Calculated properties

When Al3CuGe2La3 (P-62m) is calculated with r2SCAN, the average volume per atom is 22.6 Å³ per atom.

When electrons in the conduction band of CaF6Si (Fm-3m) is calculated with HSE06 + SOC, the (S²σ/τ)_max at room temperature is 3.3 ×10¹⁰ W/(m K² s), the (S²σ/τ)_max at T = 600 K is 9.3 ×10¹⁰ W/(m K² s) and the (S²σ/τ)_max at T = 900 K is 17 ×10¹⁰ W/(m K² s).

When Mn(CO3)2 (R-3) is calculated with r2SCAN+U+rVV10, the in-plane (ab) electron effective mass is 8.2 m₀.

When the (111) surface of BaSc2Se4 (P2/m) is calculated with r2SCAN, the surface energy per unit area is 0.33 J/m2.

We ran r2SCAN on CMgY3 (Pm-3m) and found that its unscreened Drude plasma frequency ħω_p is 2.07 eV, its first (lowest) plasmon energy is 12.58 eV, its solar absorptance of an opaque sample is 54 %, its VLT (10 nm film) is 26 % and its mean imaginary part of the interband dielectric function from 800 to 2500 nm is 15.

When Al3Cu2Ru (P4/mmm) is calculated with r2SCAN, the ε1 at 633 nm is -2.6 and the imaginary part of the relative permittivity at 633 nm is 18.

We ran r2SCAN on Ir3Ti2Zn2 (C2/m) and found that its elastic shear modulus is 69.7 GPa, its elastic modulus (E) is 183 GPa, its Poisson's ratio ν is 0.31, its mass density is 12.8 g/cm3, its K is 146 GPa and its AU is 1.3.

We ran r2SCAN+rVV10 on CeISi (P-3m1) and found that its magnetic moment is 0.00 μ_B/atom.

When a random substitutional alloy of W1−xCrx (x = 0.75) (Im-3m) is calculated with r2SCAN, the mixing enthalpy ΔH_mix is 125.9 meV per atom, the regular-solution coefficient of the mixing energy is 0.671 eV per shared site, the net spin magnetic moment per atom is 0.00 μ_B/atom, the mass density is 10.38 g/cm3 and the relative volume deviation from Vegard's law is -0.7 %.

When Ba2CdF6 (Immm) is calculated with PBEsol, the lowest zone-centre optic mode frequency (negative when imaginary) is 48.82 1/cm, the ⟨ε∞⟩ is 2.577 and the directionally averaged long-wavelength refractive index is 1.605.

We ran r2SCAN+rVV10 on Cs2SiAs2 (Ibam) and found that its energy separation ΔE to the next valence band is 0.69 eV.

We ran PBEsol on Fe2O2ScY5 (Amm2) (remark: doubtful) and found that its magnetic moment is 0.01 μ_B/atom.

We ran r2SCAN+U on BaBr6NaNp (P-31c) and found that its E_form is -2.08 eV/atom.

When GeMg2N4Ti (Pmn2_1) is calculated with r2SCAN, the Vzz at the Mg nucleus is -1.03 ×10²¹ V/m², the EFG asymmetry (Mg) is 0.46, the absolute value of eQV_zz/h at the magnesium nucleus is 4.96 MHz, the highest NQR transition frequency for Mg is 1.43 MHz, the Vzz at the Ti nucleus is 3.73 ×10²¹ V/m² and the EFG asymmetry (Ti) is 0.78.

When FeIr2Rh (I4/mmm) is calculated with r2SCAN, the magnetic moment is 0.87 μ_B/atom.

When BO28PSi6Y8 (Cm) (no spin) is calculated with r2SCAN0, the mass density is 4.10 g/cm3.

When NbCuIn2 (P4/mmm) is calculated with r2SCAN, the mean imaginary part of the interband dielectric function from 800 to 2500 nm is 13.

When BaO6Te2 (Cmcm) (at 600 K) is calculated with r2SCAN, the median MFP of heat-carrying phonons is 0.99 nm, the median speed of heat-carrying phonons is 2.2 km/s and the median relaxation time of heat-carrying phonons is 0.52 ps.

When Cl6GaInTh (P-31c) is calculated with r2SCAN+rVV10, the absolute value of eQV_zz/h at the gallium nucleus is 3.08 MHz, the highest NQR transition frequency for Ga is 1.54 MHz, the Vzz at the Th nucleus is 8.97 ×10²¹ V/m², the EFG asymmetry (Th) is 0.00, the absolute value of eQV_zz/h at the thorium nucleus is 675 MHz and the highest NQR transition frequency for Th is 202 MHz.

We ran r2SCAN+rVV10 on Fr2MnVS4 (C2/c) and found that its E_form is -1.32 eV/atom.

When CaMg5Sb4 (P-3m1) is calculated with r2SCAN+rVV10, the heat capacity per unit mass at constant volume and 298 K is 0.363 J/g·K.

When amorphous Zr62Nb22P10Si6 is calculated with r2SCAN (remark: a learned potential made the glass; not converged), the S(300 K) is 2.3 uV/K.

We ran HSE06 on Er2Mn2O7 (Fd-3m) (remark: 4f moments left out) and found that its highest Mn on-site moment magnitude within atom-centered spheres is 2.71 μ_B.

When K5AgO2Se (P4/mmm) (+2% uniaxial strain along [001]) is calculated with PBEsol+D3, the electron band mass is 0.45 m₀.